Computed values

With r2SCAN+rVV10, we obtain for the (10-11) surface of Rb3Nb2Br9 (space group P63/mmc) (ending in Br over Rb) a moment within spheres of topmost atoms (Nb) of 0.53 μB.
With r2SCAN, we obtain for the (010) surface of Er3CoSi3 (space group C2/m) (ending in Er3CoSi3 over Er3CoSi3) (remark: 4f moments left out) a moment within spheres of topmost atoms (Co) of 1.31 μB.